Calculated properties

r2SCAN gives monoclinic B4 Ba2 Pt5 [C2/m, #12] a calculated Eg^SOC of 0.00 eV.

r2SCAN predicts that BaIrPd2In4 [R-3m] has a calculated Eg^SOC of 0.00 eV.

r2SCAN predicts that Mg8Ir4B [Fd-3m] has a calculated Eg^SOC of 0.00 eV.

r2SCAN gives ScNiPtAl [F-43m] a calculated Eg^SOC of 0.00 eV.

HSE06 predicts that a disordered solid solution of SrZr₀.₂₅Hf₀.₇₅O₃ [Pnma, #62] has a calculated Eg^SOC of 5.73 eV and a calculated Eg^dir of 5.78 eV.

r2SCAN predicts that PtAg3Au4 [I4/mmm] has a calculated Eg^SOC of 0.00 eV.

HSE06 predicts that orthorhombic Pb1 Po4 Sn3 [Cmmm, #65] has a calculated Eg^SOC of 0.00 eV.

r2SCAN+U gives monoclinic Cu3 F12 Fe1 Fr2 [C2/m, #12] a calculated Eg^SOC of 0.00 eV.